Task: estimate the DFT-PBE result for CaLiMg2 in #123.
Answer: unit cell volume 103.3 Å³, number of formula units Z 1 and volume per atom 25.83 Å³